Computed values

| formula | space group | functional | volume of the conventional unit cell [Å³] | number of formula units Z |
|---|---|---|---|---|
| CdMg₃NaP₃ | Pmm2 | r²SCAN | 183.0 | 1 |